1. Li2CdGeS2Se2 in C2: PBEsol G_VRH 15.84 GPa, Hill-averaged Young's modulus 42.02 GPa, Poisson's ratio from the Hill-averaged bulk and shear moduli 0.326, polycrystalline P-wave velocity 3.956 km/s, shear sound speed (polycrystalline) 2.010 km/s
2. NiS6Ta3 in P6322, #182: r²SCAN plasma frequency ωp 2.23 eV, Fermi velocity vF (rms) 3.66 ×10⁵ m/s, resistivity–mean free path product (ρλ) 36.4 ×10⁻¹⁶ Ω m², minimum plasma frequency 0.70 eV, largest principal plasma frequency 2.68 eV, product of bulk resistivity and mean free path (ρ0λ) along the optimal axis 25.1 ×10⁻¹⁶ Ω m²
3. FO3ScTe in Pnna, #52, O-site vacancy, Wyckoff position 8e (0.06, 0.55, 0.59), at the chemical potential limit most favorable to the defect: r2SCAN with HSE06 band edges defect formation energy E^f for a mid-gap Fermi level 2.46 eV
4. In4NAs3 in P3m1: WC D(E) averaged from about 0.2 eV below to about 0.2 eV above EF 0.102 states/eV per atom
5. PtSe3Y4 in I4/mmm, #139: r²SCAN total spin magnetic moment with spin-orbit coupling 1.16 μB per formula unit
6. Mn3SiTiZr in P63mc, #186: r²SCAN average volume per atom 14.7 Å^3/atom
7. AlAuCaGa in Amm2, #38: r²SCAN (ρλ)_max (worst transport axis) 32.9 ×10⁻¹⁶ Ω m²
8. CrMnV4 in P4/mmm, #123, -1.2% equibiaxial strain in (100): r²SCAN c-axis length 8.741 Å, density 7.074 g/cm3, average nearest-neighbor distance 2.476 Å, shortest Cr–neighbor distance in the first coordination shell 2.481 Å, longest center-to-vertex distance in the Cr coordination polyhedron 2.481 Å, out-of-plane strain normal to (100) 0.936 %